At the PBEsol level, KAsS2 (P-3m1) shows a cell volume (4 atoms) of 90.22 Å³. At the r²SCAN level, Ag4Au2Ga (Cmmm) shows a cell volume of 256.9 Å³ and a number of formula units Z of 2. At the rev-vdW-DF2 level, S (P2_1/c) shows a cell volume of 895.6 Å³, a number of atoms in the cell of 36 and a volume per atom of 24.88 Å³. According to r²SCAN, Hg6Zn5CdSe4Te8 (Fmm2) has a cell volume of 2909 Å³, a number of atoms in the cell of 96 and a volume per atom of 30.30 Å³. According to PET-MAD-S 1.6 (machine-learned potential), CaPb3O2Po2 (Imma) has a cell volume of 876.5 Å³, a number of formula units Z of 4 and a volume per atom of 27.39 Å³. According to PBEsol, NaPd3 (I4/mmm) has a cell volume of 122.9 Å³ and a number of formula units Z of 2. At the r²SCAN+rVV10 level, RbTlTe (P4/nmm) shows a cell volume of 243.2 Å³ and a number of atoms in the cell of 6. According to HSEsol, TiNb5N6 (P-62m) has a cell volume (Z = 1) of 121.1 Å³ and a volume per atom of 10.09 Å³. At the PBEsol level, K4CdAs2 (R-3m) shows a cell volume (hexagonal axes, 21 atoms) of 787.8 Å³. According to PET-MAD-S 1.6 (machine-learned potential), In3GaTeSe2S (Pm) has a cell volume of 218.4 Å³ and a number of formula units Z of 1. According to HSE06, MgO (P3m1) has a cell volume (12 atoms) of 142.2 Å³ and a volume per atom of 11.85 Å³. According to PBEsol, Sr2Pt2Si3Ge3 (C2) has a cell volume of 384.5 Å³, a number of atoms in the cell of 20 and a volume per atom of 19.22 Å³.